According to r2SCAN, NiRh7 (space group Fm-3m) has a Ni 3d projected DOS at the Fermi level (states/eV per Ni atom) of 0.78 and a Rh 4d projected DOS at the Fermi level (states/eV per Rh atom) of 1.05.
According to r2SCAN, Cu3 Ni1 Y4 (space group Pm) has an Y 4d projected DOS at the Fermi level (states/eV per Y atom) of 0.81, a Ni 3d projected DOS at the Fermi level (states/eV per Ni atom) of 0.28 and a Cu 3d projected DOS at the Fermi level (states/eV per Cu atom) of 0.059.